Simulation summary

Within DFT-r2SCAN, Cu2CaO4 [Ccce] is found to have a cell volume of 353.1 Å³ and a number of formula units Z of 4.